Computed values

We ran r2SCAN meta-GGA on Mn5Co3 [Im-3m] and found that its conventional cell volume (Z = 2) is 194.9 Å³. We ran r2SCAN meta-GGA on Cu3SnSeS3 [Cm] and found that its conventional cell volume (Z = 2) is 319.0 Å³.